DFT results

| crystal | symmetry | functional | result |
|---|---|---|---|
| Ca4Co3In16 | P4/mmm | r2SCAN | conventional cell volume (23 atoms) 528.8 Å³ |
| Sr₅Ge₃ | I4/mcm | PBE | unit-cell volume (32 atoms) 1064 Å³ |
| BaFe4Sb12 | Im-3 | r2SCAN | unit-cell volume (34 atoms) 792.5 Å³ |
| V₃Se₅ | C2/c | r2SCAN+rVV10 | cell volume 644.5 Å³; number of formula units Z 4; volume per atom 20.14 Å³ |
| ZrHg₂CaS₄ | Pc | PBEsol | volume of the unit cell 371.2 Å³; number of formula units Z 2 |
| CaC2N2SeS | P-1 | HSE06 | volume of the unit cell 265.8 Å³; number of atoms in the cell 14; volume per atom 18.98 Å³ |
| IrHfCa | P4/nmm | PBEsol | cell volume 142.9 Å³; number of formula units Z 2; volume per atom 23.81 Å³ |
| PdSr₃Na | I4mm | AM05 | cell volume (Z = 2) 421.6 Å³; volume per atom 42.16 Å³ |
| ZnGa₃ | Pm3̄m | AM05 | volume of the conventional unit cell (Z = 1) 66.16 Å³; volume per atom 16.54 Å³ |
| SnCuF₆ | P1̄ | PBEsol | unit cell volume 108.7 Å³; number of atoms in the cell 8 |
| GeSb4Se8 | F-43m | r2SCAN+rVV10 | unit cell volume 1523 Å³; number of formula units Z 4; volume per atom 29.28 Å³ |
| ordered InTe₀.₂₅Se₀.₃₇₅S₀.₃₇₅ | Cm | SevenNet-l3i5+D3(BJ) (machine-learned potential) | unit cell volume (32 atoms) 965.2 Å³ |
| BeLi₂F₄ | Cm | r2SCAN | unit cell volume (Z = 4) 248.4 Å³ |
| K2ZnF4 | Pbam | r2SCAN | unit cell volume 217.0 Å³; number of atoms in the cell 14 |
| AlCsSe₃ | Cc | BEEF-vdW | conventional cell volume (Z = 4) 721.5 Å³ |
| PtPdS₂ | P3̄m1 | PBEsol | volume of the conventional unit cell 64.19 Å³; number of atoms in the cell 4 |
| L12 ZnPt3 | Pm-3m | PBEsol | cell volume (Z = 1) 58.16 Å³ |
| Ca2AgGa3Al4 | P-4m2 | r2SCAN | volume of the conventional unit cell (10 atoms) 199.6 Å³ |
| HfNbTi2O8 | Cmm2 | PBEsol | volume of the unit cell (Z = 2) 269.8 Å³ |
| ordered CdSe₀.₅Te₀.₅ | R3m | PET-OMat-S (machine-learned potential) | unit cell volume (hexagonal axes) 396.8 Å³; number of atoms in the cell 12 |
| Co₂LiF₇ | C2/c | PBE+U | unit-cell volume (Z = 4) 455.2 Å³; volume per atom 11.38 Å³ |
| rock-salt InN | Fm3̄m | MS-B86bl | conventional cell volume (8 atoms) 102.8 Å³; volume per atom 12.84 Å³ |
| Cs3LiNi2O4 | I4/mmm | r2SCAN | volume of the unit cell 530.8 Å³; number of formula units Z 2; volume per atom 26.54 Å³ |
| Pt₃RhY₂Ge₄ | P4̄m2 | r2SCAN | volume of the unit cell 180.9 Å³; number of atoms in the cell 10 |
| CdI2-type VI2 | P-3m1 | r2SCAN+rVV10 | volume of the unit cell (3 atoms) 96.64 Å³ |
| In3AlGaN2Sb3 | Cm | PBE | volume of the unit cell 477.7 Å³; number of formula units Z 2 |
| NiCo₂TiSi₂ | Pmn2₁ | MACE-MPA-0 (machine-learned potential) | volume of the unit cell 144.4 Å³; number of formula units Z 2 |
| CaCu5-type Cu₅Y | - | r2SCAN | unit-cell volume 87.24 Å³; number of atoms in the cell 6 |
| Bi₂GaHf₄N₂ | P6₃/mmc | r2SCAN | volume of the unit cell (18 atoms) 338.4 Å³ |
| ScF₃ | P6/mmm | PBE0 | cell volume (12 atoms) 214.8 Å³ |
| Nb₇Li₂₄SbO₃₂ | R3m | HSE06 | volume of the unit cell (hexagonal axes) 1778 Å³; number of atoms in the cell 192; volume per atom 9.260 Å³ |
| Sn₂Au₃Ag₃ | R3m | PBEsol | cell volume V (hexagonal axes) 444.1 Å³; number of atoms in the cell 24; volume per atom 18.51 Å³ |